Calculated properties

| compound | symmetry | functional | magnetic moment [μB/atom] |
|---|---|---|---|
| Ta$_{2}$Ni$_{3}$Si | P6$_{3}$/mmc, #194 | GGA-PBEsol | 0.00 |
| InGaSeS$_{2}$ | Cmc2$_{1}$, #36 | r²SCAN+rVV10 | 0.00 |
| Cd$_{3}$K$_{2}$RbSb$_{3}$ | P$\bar{6}$m2 | HSEsol | 0.00 |
| Ba$_{3}$Rh$_{4}$Pb$_{4}$ | I4/mmm, #139 | GGA-PBE | 0.00 |